We ran r2SCAN on the (010) surface of Mg2PdO4 in Cmmm (ending in PdO2 over O, from the bulk band edges) and found that its surface electron affinity is 5.01 eV. We ran r2SCAN on the (010) surface of MgHgS2 in Pmc21 (14.0 Å film) and found that its surface electron affinity is 4.64 eV. We ran HSE06 on the (0001) face of 6H-perovskite MgBa3Sb2O9 (terminated by a half-occupied layer of Mg over BaO3, from the bulk band edges) and found that its surface electron affinity is 0.78 eV. When the (100) face of FeSe2 in Pa-3, cubic (terminated by Se over Fe, from the bulk band edges) is calculated with r2SCAN, the surface electron affinity is 4.77 eV. We ran r2SCAN on the (10-10) face of 6H-perovskite Ru2ZnBa3O9 (terminated by a half-occupied layer of Ba2Zn2 over O, from the bulk band edges) and found that its surface electron affinity is 2.84 eV. We ran r2SCAN on the (0001) face of AlFe4VSi2 in R-3m, rhombohedral (terminated by Al over Fe, from the bulk band edges) and found that its surface electron affinity is 3.95 eV. We ran r2SCAN on the (1-10) face of CuGd3O6 in P-1, triclinic (terminated by O over O and O, from the bulk band edges) and found that its surface electron affinity is 5.04 eV. We ran r2SCAN on an ultrathin sheet of ZrI2 and found that its electron affinity is 3.68 eV. We ran r2SCAN on the (101) surface of Mg2SnGeP4 in I-4 (ending in half a plane of P over Mg, P and Sn, from the bulk band edges) and found that its surface electron affinity is 3.09 eV. We ran r2SCAN on the (10-10) face of ordered Mg0.8Cd0.2S in P3m1, trigonal (terminated by Mg3Cd2S5 over Mg5S5, from the bulk band edges) and found that its surface electron affinity is 3.57 eV. When the (100) surface of AlAsO4 in I-4 (ending in O over O and AlAs, from the bulk band edges) is calculated with HSE06, the surface electron affinity is 4.81 eV. We ran HSE06 on the (100) face of TiGeTe6 in C2/m, monoclinic (terminated by 2 Te over 2 Te and Te, from the bulk band edges) and found that its surface electron affinity is 4.39 eV. When the (311) face of spinel Cr4FeCuS8 (terminated by 2 S (out of 3 S) over S and Fe, from the bulk band edges) is calculated with r2SCAN, the surface electron affinity is 5.39 eV. When the (110) surface of Sn4GeSe5 in I4 (13.1 Å film) is calculated with HSE06, the surface electron affinity is 3.56 eV. When the (110) face of CrGaTeO6 in P42nm, tetragonal (terminated by 3 O over Ga2Cr2Te2O6, from the bulk band edges) is calculated with r²SCAN+U, the surface electron affinity is 5.14 eV. We ran vdW-DF3-opt2 on the (010) surface of GeS2 in Fdd2 (20.7 Å film) and found that its surface electron affinity is 4.83 eV.